Formula; Space group; System; Functional; Result
AgSnO(AsO4); C2/c; temperature: 300 K; r²SCAN; "phonon thermal conductivity (κph) 2.1 W m-1 K-1; lattice contribution to thermal conductivity in the isotopically pure limit 2.1 W m-1 K-1; κL at 100 nm grain size 1.7 W m-1 K-1; lattice thermal diffusivity 0.86 mm²/s; CV 2.40 MJ/(m³ K); anharmonic linewidth/frequency (heat-capacity-weighted, %) 3.5"
Ba2CaC6O6N6; R-3; temperature: 300 K; r²SCAN; "κL along a 2.6 W m-1 K-1; phonon thermal conductivity along b 2.6 W m-1 K-1; lattice thermal conductivity along the c axis 2.4 W m-1 K-1"